Calculated properties

- Na2Sr3ThS6 [C2/m]: r2SCAN+rVV10 minimum Th–S interatomic distance 2.80 angstrom, minimum Sr–S interatomic distance 2.94 angstrom, minimum Na–S interatomic distance 2.95 angstrom
- Sc2AsS [P63/mmc]: r²SCAN ρλ along the worst axis 26.9 ×10⁻¹⁶ Ω m²
- triclinic CsBiCuF6 [#1]: r2SCAN shifted to the HSE06 gap E_onset (direct absorption, α = 1/μm) 5.02 eV, calculated absorption edge offset above Eg 0.12 eV, E_onset (direct absorption, α = 10/μm) 7.67 eV, α_dir(589 nm) 0.00 per μm, ideal solar cell efficiency for a 0.5 μm thick absorber with direct absorption only 0.0 %
- monoclinic NdSe2 [#14], at 600 K: r2SCAN+rVV10 median mean free path of heat carriers 8.9 nm, median vg (heat carriers) 2.1 km s⁻¹, median lifetime of heat-carrying phonons 3.9 ps
- Mg3ZnAl3Ge2 [P-62m], (10-10) surface, 5.8 Å film: r²SCAN mean NN distance 2.656 angstrom, vertical distance between the film's topmost and bottommost nuclei 4.523 angstrom, separation of the closest pair of atoms 2.594 angstrom
- corundum-type Mg4Ta2O9 [#165], on the r2SCAN structure: r2SCAN0 calculated Eg 7.08 eV
- monoclinic Y3BiO3 [#12], holes: r2SCAN + SOC (remark: The undoped crystal's own electrons and holes change the coefficient by 10 μV/K or more up to 10¹⁹ per cm³ at 600 K and up to 10¹⁹ at 900 K, and the second set's often at heavier doping and lower temperature too. Those values hang on the gap, and on giving electrons and holes the same relaxation time. r2SCAN usually makes a gap too narrow. HSE06 gives these bands a gap of 0.70 eV) maximum power factor divided by relaxation time at 300 K 18 ×10¹⁰ W/(m K² s), maximum power factor divided by relaxation time at 600 K 43 ×10¹⁰ W/(m K² s), maximum power factor divided by relaxation time at 900 K 65 ×10¹⁰ W/(m K² s)
- tetragonal Pd8In2P [#123]: r²SCAN ρλ along the worst axis 35.2 ×10⁻¹⁶ Ω m²
- rhombohedral ScInAl2N4 [#166]: PBEsol lowest q = 0 optical phonon frequency ν_opt (minus sign if imaginary) 116.4 cm^-1, mean clamped-ion dielectric constant 7.638, directionally averaged long-wavelength refractive index 2.764, refractive index difference ne − no 0.021
- orthorhombic Lu2NiSn6 [#65]: r²SCAN number of electrons in occupied 5s states per Sn atom 1.4, centroid of the occupied Sn 5s PDOS (EF = 0) -7.48 eV, number of electrons in occupied 5p states per Sn atom 2.7, centroid of the occupied Sn 5p PDOS (EF = 0) -3.24 eV
- monoclinic LaU2O6 [#4]: r2SCAN+U shifted to the HSE06 gap nb(589 nm) 2.55, refractive index at 8° from [001] at a wavelength of 589 nm 2.63, index of refraction at 589 nm approximately perpendicular to the bc-plane 3.16
- SiB2.792N0.375 glass (mass density 2.292 g cm⁻³): r2SCAN+rVV10 (remark: a learned potential made the glass; this method failed its lab check; its conductivities tend to be low) Allen-Feldman thermal conductivity at 600 K 1.18 W/m-K
- monoclinic Rb4SiCN4 [#12]: r²SCAN (remark: doubtful) orientationally averaged effective hole mass (harmonic average) 3.524 m₀
- FeRhF6 [R-3]: BLYP (remark: doubtful: it includes the strain energy of another functional's geometry) formation enthalpy -2.03 eV/atom
- Zr5Ge3(0001)/As2Te3(001): r2SCAN+rVV10 with HSE06 band edges (remark: this method failed a lab check: a barrier's change between two metals on one substrate) Schottky barrier to the conduction band 0.23 eV, Schottky barrier to the valence band 0.43 eV
- SrY2Si3O10 [P-1]: GW (G0W0@r2SCAN) calculated Eg 8.02 eV